r2SCAN+rVV10 gives Cs2Pt3Se4 [Fmmm] a lattice thermal conductivity κa at room temperature from r2SCAN BTE calculations of 2.89 W/m·K, a lattice contribution to the thermal conductivity along b at room temperature (Boltzmann transport, r2SCAN meta-GGA) of 2.62 W/m·K, a lattice thermal conductivity κL in the c direction at room temperature from the phonon BTE with the r2SCAN functional of 0.48 W/m·K, a phonon mean free path at 50% cumulative lattice thermal conductivity at room temperature (BTE, r2SCAN) of 16.7 nm, an isotopically pure average lattice thermal conductivity at room temperature (r2SCAN, BTE) of 2.03 W/m·K and a proportion of heat-carrying phonon scattering due to four-phonon interactions in an r2SCAN BTE calculation at room temperature of 15.3 %.